{"formula": "HfZn4SiO8", "sg": "I-4, no. 82", "xc": "MACE-MPA-0 (machine-learned potential)", "volume of the unit cell (28 atoms) [Å³]": 361.6}
{"formula": "Y3Au2Zn3", "sg": "Cmcm", "xc": "r2SCAN", "unit cell volume [Å³]": 681.4, "number of formula units Z": 4}
{"formula": "TiSi3Se4S4", "sg": "P-4, no. 81", "xc": "vdW-DF-cx", "volume of the unit cell (12 atoms) [Å³]": 286.1, "volume per atom [Å³]": 23.84}
{"formula": "W3Ti", "sg": "Pm-3n", "xc": "LDA", "volume of the conventional unit cell (8 atoms) [Å³]": 123.8}
{"formula": "Au10Pd2La", "sg": "Fmmm, no. 69", "xc": "r2SCAN", "volume of the unit cell [Å³]": 981.2, "number of atoms in the cell": 52}
{"formula": "ZnMnCd2S4", "sg": "Cm, no. 8", "xc": "MACE-MPA-0 (machine-learned potential)", "conventional cell volume [Å³]": 377.7, "number of formula units Z": 2}
{"formula": "ThSiTe", "sg": "I4/mmm, no. 139", "xc": "SevenNet-0 (machine-learned potential)", "unit cell volume [Å³]": 321.1, "number of formula units Z": 4}
{"formula": "Ti3Ag", "sg": "I4/mmm, no. 139", "xc": "PBE", "volume of the conventional unit cell [Å³]": 137.4, "number of formula units Z": 2, "volume per atom [Å³]": 17.18}
{"formula": "AlGaPd", "sg": "F-43m, no. 216", "xc": "r2SCAN", "unit cell volume [Å³]": 205.6, "number of atoms in the cell": 12, "volume per atom [Å³]": 17.13}
{"formula": "ZnHgSe2", "sg": "I-42d, no. 122", "xc": "Stillinger-Weber (force field)", "unit cell volume [Å³]": 405.2, "number of formula units Z": 4}
{"formula": "SmSrSbS4", "sg": "Pnma, no. 62", "xc": "r2SCAN+rVV10", "unit-cell volume (Z = 4) [Å³]": 674.2}
{"formula": "CuLi4AsBrCl", "sg": "Imm2, no. 44", "xc": "optPBE-vdW", "unit-cell volume (16 atoms) [Å³]": 359.2, "volume per atom [Å³]": 22.45}
{"formula": "ordered W0.5Mo0.5S2", "sg": "P-6m2, no. 187", "xc": "LDA", "conventional cell volume (6 atoms) [Å³]": 101.9}
{"formula": "ZrSrO2S", "sg": "P4mm, no. 99", "xc": "SevenNet-l3i5 (machine-learned potential)", "conventional cell volume (Z = 1) [Å³]": 95.47}
{"formula": "BiSbTe3", "sg": "R3m, no. 160", "xc": "SevenNet-0+D3(BJ) (machine-learned potential)", "unit cell volume (hexagonal axes) [Å³]": 486.6, "number of formula units Z": 3}
{"formula": "AuTi2Mg", "sg": "P2_1/m, no. 11", "xc": "r2SCAN", "unit cell volume [Å³]": 140.1, "number of formula units Z": 2, "volume per atom [Å³]": 17.51}
{"formula": "MoHfN", "sg": "P4/nmm, no. 129", "xc": "WC", "cell volume (6 atoms) [Å³]": 77.70}
{"formula": "Na2GeN2", "sg": "C2/m, no. 12", "xc": "r2SCAN", "unit cell volume [Å³]": 161.8, "number of formula units Z": 2}
{"formula": "Cu3Nb", "sg": "I4/mmm, no. 139", "xc": "SOGGA", "cell volume V (Z = 2) [Å³]": 102.7}
{"formula": "PbAu2GeSe4", "sg": "I-4, no. 82", "xc": "PET-MAD-S 1.6 (machine-learned potential)", "cell volume [Å³]": 449.8, "number of formula units Z": 2}
{"formula": "Ni5CuO8", "sg": "R-3m, no. 166", "xc": "PBE+U", "conventional cell volume (hexagonal axes) [Å³]": 424.6, "number of atoms in the cell": 42, "volume per atom [Å³]": 10.11}
{"formula": "LiNH2", "sg": "P-42_1m, no. 113", "xc": "vdW-DF3-opt2", "unit cell volume (8 atoms) [Å³]": 59.84}
{"formula": "IrBiI6", "sg": "C2, no. 5", "xc": "r2SCAN+rVV10", "cell volume V (16 atoms) [Å³]": 617.6}
{"formula": "ordered Cd0.5Zn0.5Se", "sg": "P3m1, no. 156", "xc": "r2SCAN+rVV10", "unit cell volume (12 atoms) [Å³]": 303.7}